{"compound": "VZr2", "space_group": "P6/mmm", "method": "r²SCAN", "lowest Γ-point phonon frequency excluding acoustic modes (imaginary reported as negative) [1/cm]": 62.52}
{"compound": "1T-stannic selenide", "method": "optB88-vdW", "lowest Γ-point phonon frequency excluding acoustic modes (imaginary reported as negative) [1/cm]": 116.6}
{"compound": "GeIO6Sc", "space_group": "P312", "system": "in the ScPbIO6 lattice", "method": "MACE-MPA-0 (machine-learned potential)", "lowest Γ-point phonon frequency excluding acoustic modes (imaginary reported as negative) [1/cm]": -147.2}
{"compound": "CHf3Zr", "space_group": "Pm-3m", "method": "DFT-LDA", "lowest Γ-point phonon frequency excluding acoustic modes (imaginary reported as negative) [1/cm]": 89.86}
{"compound": "CuNi2InSb", "space_group": "P3m1", "method": "PET-OMat-S (machine-learned potential)", "lowest Γ-point phonon frequency excluding acoustic modes (imaginary reported as negative) [1/cm]": 88.46}
{"compound": "LuSF", "space_group": "P4/nmm", "method": "GAM", "lowest Γ-point phonon frequency excluding acoustic modes (imaginary reported as negative) [1/cm]": 69.54, "mean high-frequency relative permittivity": 5.258, "directionally averaged long-wavelength refractive index": 2.293}
{"compound": "CdK2S4Si", "space_group": "I-42m", "method": "HSE", "lowest Γ-point phonon frequency excluding acoustic modes (imaginary reported as negative) [1/cm]": 67.91}
{"compound": "HfN4Nb2V", "space_group": "P3m1", "method": "GGA-PBEsol", "lowest Γ-point phonon frequency excluding acoustic modes (imaginary reported as negative) [1/cm]": 94.20, "phonon contribution to the basal-plane electrical resistivity at 300 K [micro-ohm cm]": 20.21, "phonon-limited resistivity along the c axis at 300 K [micro-ohm cm]": 176.1, "EPC constant λ": 0.203, "electronic mean free path at T = 300 K [nm]": 9.741}
{"compound": "ordered CdS0.8Se0.2", "space_group": "Cm", "system": "+1.5% axial strain in the [010] direction", "method": "GGA-PBEsol", "lowest Γ-point phonon frequency excluding acoustic modes (imaginary reported as negative) [1/cm]": 41.17}
{"compound": "Hg3S2Se", "space_group": "C2/c", "method": "PET-OMat-S (machine-learned potential)", "lowest Γ-point phonon frequency excluding acoustic modes (imaginary reported as negative) [1/cm]": 14.78}
{"compound": "Rb2Li2PbO4", "space_group": "C2/m", "method": "GGA-PBEsol", "lowest Γ-point phonon frequency excluding acoustic modes (imaginary reported as negative) [1/cm]": 54.55, "mean high-frequency relative permittivity": 4.096, "directionally averaged long-wavelength refractive index": 2.024}
{"compound": "epsilon-elemental iron", "system": "sheared by +2.25% between the [0001] and [1-100] axes", "method": "MEAM (force field)", "lowest Γ-point phonon frequency excluding acoustic modes (imaginary reported as negative) [1/cm]": 125.8}
{"compound": "AsZr2", "space_group": "I4/mmm", "system": "+1% axial strain in the [001] direction", "method": "GGA-PBEsol", "lowest Γ-point phonon frequency excluding acoustic modes (imaginary reported as negative) [1/cm]": 96.38}
{"compound": "corundum V2O3", "space_group": "R-3c", "system": "-3% biaxial strain in the (10-10) plane, other dimensions held", "method": "GGA-PBEsol", "lowest Γ-point phonon frequency excluding acoustic modes (imaginary reported as negative) [1/cm]": 221.3}
{"compound": "ordered PbSe0.5Te0.5", "space_group": "P4/nmm", "system": "+1.6% equibiaxial strain in (001)", "method": "GFN1-xTB (tight binding)", "lowest Γ-point phonon frequency excluding acoustic modes (imaginary reported as negative) [1/cm]": -107.7}
{"compound": "MgSe2Zr", "space_group": "P63/mmc", "method": "SOGGA11", "lowest Γ-point phonon frequency excluding acoustic modes (imaginary reported as negative) [1/cm]": 64.33}
{"compound": "Al3AsGaP3", "space_group": "Amm2", "method": "GGA-PBEsol", "lowest Γ-point phonon frequency excluding acoustic modes (imaginary reported as negative) [1/cm]": 71.86}
{"compound": "ordered LiCl0.5I0.5", "space_group": "I-42d", "system": "-3% equibiaxial strain in (001)", "method": "r²SCAN", "lowest Γ-point phonon frequency excluding acoustic modes (imaginary reported as negative) [1/cm]": 56.22, "mean high-frequency relative permittivity": 2.846, "directionally averaged long-wavelength refractive index": 1.687, "extraordinary minus ordinary refractive index": 0.012}
{"compound": "Se7Si2Y2", "space_group": "C2/m", "method": "r²SCAN", "lowest Γ-point phonon frequency excluding acoustic modes (imaginary reported as negative) [1/cm]": -125.1, "mean high-frequency relative permittivity": 6.915, "directionally averaged long-wavelength refractive index": 2.630}
{"compound": "FeRuSnZr", "space_group": "F-43m", "system": "+2.4% axial strain in the [110] direction", "method": "r²SCAN", "lowest Γ-point phonon frequency excluding acoustic modes (imaginary reported as negative) [1/cm]": 179.4}
{"compound": "BiKSe2", "space_group": "R3m", "system": "under an applied pressure of 3 GPa", "method": "r²SCAN", "lowest Γ-point phonon frequency excluding acoustic modes (imaginary reported as negative) [1/cm]": 70.21, "mean high-frequency relative permittivity": 8.204, "directionally averaged long-wavelength refractive index": 2.864}
{"compound": "NPdSr2Zn", "space_group": "P4/mmm", "method": "GGA-PBEsol", "lowest Γ-point phonon frequency excluding acoustic modes (imaginary reported as negative) [1/cm]": 37.93, "phonon contribution to the basal-plane electrical resistivity at 300 K [micro-ohm cm]": 33.41, "phonon-limited resistivity along the c axis at 300 K [micro-ohm cm]": 21.72, "EPC constant λ": 0.452, "electronic mean free path at T = 300 K [nm]": 7.519}
{"compound": "BGa2InN4", "space_group": "R3m", "method": "GGA-PBEsol", "lowest Γ-point phonon frequency excluding acoustic modes (imaginary reported as negative) [1/cm]": 69.83}
{"compound": "Al7N3Sb2As2", "space_group": "P1", "method": "SevenNet-l3i5 (machine-learned potential)", "lowest Γ-point phonon frequency excluding acoustic modes (imaginary reported as negative) [1/cm]": 67.29}
{"compound": "CuIr2W", "space_group": "I4/mmm", "method": "GGA-PBEsol", "lowest Γ-point phonon frequency excluding acoustic modes (imaginary reported as negative) [1/cm]": 133.5, "phonon contribution to the basal-plane electrical resistivity at 300 K [micro-ohm cm]": 12.76, "phonon-limited resistivity along the c axis at 300 K [micro-ohm cm]": 7.291, "EPC constant λ": 0.278, "electronic mean free path at T = 300 K [nm]": 10.29}
{"compound": "Ta5Si", "space_group": "R-3m", "method": "SevenNet-0 (machine-learned potential)", "remark": "doubtful: the cells may differ in a second way, such as a distortion that only some of them made, so their differences needn't come from the stated change", "lowest Γ-point phonon frequency excluding acoustic modes (imaginary reported as negative) [1/cm]": -60.81}
{"compound": "magnesium monoxide", "space_group": "R3m", "method": "GGA-PBEsol", "lowest Γ-point phonon frequency excluding acoustic modes (imaginary reported as negative) [1/cm]": 115.8}
{"compound": "BiNbO4", "space_group": "Cmc21", "method": "r²SCAN", "lowest Γ-point phonon frequency excluding acoustic modes (imaginary reported as negative) [1/cm]": -114.2, "mean high-frequency relative permittivity": 5.901, "directionally averaged long-wavelength refractive index": 2.429}
{"compound": "CaLi2Na2P2", "space_group": "R-3m", "method": "PET-OMAD-S (machine-learned potential)", "lowest Γ-point phonon frequency excluding acoustic modes (imaginary reported as negative) [1/cm]": 134.9}
{"compound": "Al2Ni2Y", "space_group": "I4/mmm", "method": "PET-OMat-S (machine-learned potential)", "lowest Γ-point phonon frequency excluding acoustic modes (imaginary reported as negative) [1/cm]": 75.71}
{"compound": "Br2CdClRb", "space_group": "P21/m", "method": "PET-OMAD-S (machine-learned potential)", "lowest Γ-point phonon frequency excluding acoustic modes (imaginary reported as negative) [1/cm]": 36.23}
{"compound": "RhPd8", "space_group": "I4/mmm", "method": "PET-OMAD-S (machine-learned potential)", "lowest Γ-point phonon frequency excluding acoustic modes (imaginary reported as negative) [1/cm]": 122.2}